Computed values

## trieuropium tetrasulfide (Eu3S4) [No. 220]
RPBE results
total magnetic moment: 19.00 μB per formula unit

## Ti4Cu3Ag3 [No. 38]
HISS results
remark: not the ground state
magnetic moment: 5.07 μB/formula unit

## L12 Hf3Al
r²SCAN results
magnetic moment: 0.00 μB/formula unit

## Cs4Mg3Br4Cl6 [No. 64]
r²SCAN results
magnetic moment: 0.00 μB/formula unit

## NiPtRhIrO6 [No. 146]
r2SCAN+U results
remark: the magnetic order is undecided
total spin moment: 2.0 μB/formula unit

## Pb2TiRuO6 [No. 123]
TPSS results
remark: another spin order may be lower
magnetic moment: 1.57 μB/formula unit

## Ta4TiNbC2N4 [No. 156]
GGA-PBE results
remark: doubtful; another spin order may be lower
net magnetic moment: 0.64 μB/formula unit

## K2NiF5 [No. 123]
r2SCAN+U results
total spin moment: 0.00 μB/formula unit

## ThS2O7(SO4) [No. 5]
r2SCAN+rVV10 results
net moment per formula unit: 0.00 μB

## NbGa2Al [I-4m2]
r²SCAN results
net magnetic moment: 0.00 μB/formula unit

## Bi2Mn(TeO6)(SeO4)2 [No. 163]
r2SCAN+rVV10 results
total magnetic moment: 0.00 μB/formula unit

## Si2Te3 [R3]
HSE06 results
net moment: 0.00 μB/formula unit